First-principles data

We ran vdW-DF-cx on LiF in Fm-3m and found that its unit cell volume (Z = 4) is 66.40 Å³ and its volume per atom is 8.300 Å³.
When Ca5ZnO6 in Amm2 is calculated with DFT (r2SCAN), the volume of the unit cell (24 atoms) is 371.3 Å³ and the volume per atom is 15.47 Å³.
We ran MACE-MPA-0 (machine-learned potential) on MoRuSe2Te2 in P2/m and found that its volume of the unit cell is 130.3 Å³, its number of atoms in the cell is 6 and its volume per atom is 21.72 Å³.
When FrPtAtO6 in P312 is calculated with DFT (r2SCAN), the volume of the conventional unit cell (Z = 1) is 173.6 Å³ and the volume per atom is 19.29 Å³.
When orthorhombic CaMgC4 in Cmmm, #65 is calculated with PET-OMAD-S (machine-learned potential), the unit cell volume (Z = 2) is 178.0 Å³.
When orthorhombic SrCrO2 in Cmcm, #63 is calculated with DFT (r2SCAN), the unit cell volume is 233.1 Å³ and the number of formula units Z is 4.
When monoclinic ErCl3 in C2/m, #12 is calculated with r²SCAN0, the volume of the unit cell is 498.6 Å³ and the number of atoms in the cell is 16.
When elpasolite Cs2NaBiCl6 is calculated with HSE06+D3, the volume of the conventional unit cell (Z = 4) is 1243 Å³.
When tetragonal MgLa2TlN in P4/mmm, #123 is calculated with DFT (PBEsol), the unit cell volume (Z = 1) is 116.1 Å³.
When orthorhombic LaFeIrAsP in C222, #21 is calculated with HISS, the unit-cell volume (Z = 4) is 346.9 Å³.
When tetragonal Ru4Pd5 in I4/mmm, #139 is calculated with DFT (r2SCAN), the cell volume (18 atoms) is 257.6 Å³ and the volume per atom is 14.31 Å³.
When tetragonal Ba2TeH2 in I4/mmm, #139 is calculated with SCAN+rVV10, the volume of the conventional unit cell is 265.2 Å³ and the number of formula units Z is 2.